Measurements on BeO (wurtzite, P63mc) find an electronic permittivity of 2.95. Within r2SCAN, beryllium oxide (BeO) in #176 is found to have a frequency of the most intense Raman mode of 467 cm^-1, a Raman peak area percent (strongest line) of 33, a Raman efficiency (strongest line) of 6.4 ×10⁻⁹ per cm per sr, a Raman efficiency summed over all modes of 20 ×10⁻⁹ per cm per sr and an orientationally averaged clamped-ion permittivity of 2.64.
Sr4IrIn in #15 was studied in r2SCAN, where its enthalpy of formation equals -0.3 eV/atom.